{"formula": "C10H15CaNO9P2(001) slab", "sg": "P-1, no. 2", "case": "H termination above O, from the bulk band edges", "xc": "hybrid DFT (HSE06)", "surface ionization energy [eV]": 7.46}